[PBEsol+DMFT] monoclinic Ni2Co4Fe in Cm: electronic heat capacity coefficient γ = 98.56 mJ/(mol K²)